Compound, Space group, Functional, Result
triclinic ScRbHBP2O9, P-1, r2SCAN, crystallographic density Dx 3.11 g/cm³; formation energy ΔEcp relative to the most competing phases -6 meV per atom; atomisation energy per atom 5.70 eV atom⁻¹
tetragonal SnCd2Ni4Mg, P4/mmm, PBEsol, crystallographic density Dx 8.77 g/cm³; formation energy ΔEcp relative to the most competing phases 56 meV per atom; density of states at the Fermi level 0.54 per eV per atom